Calculated properties

Formula, Symmetry, System, Method, r2SCAN phonon-limited temperature coefficient of resistivity α at room temperature with any correction for spin-orbit coupling [% per K]
HgOSc3, "Pm-3m, cubic", spin-orbit: if heavy, "Ziman's formula (on r2SCAN's electron-phonon coupling, with PBEsol's spin-orbit correction)", 0.413
AuNbNi4, "F-43m, cubic", -, "Ziman's formula (on r2SCAN's electron-phonon coupling, with PBEsol's spin-orbit correction)", 0.370